Calculated properties

## CaYPt2Ga (Imm2)
MACE-MPA-0 (machine-learned potential) results
unit-cell volume (Z = 2): 212.5 Å³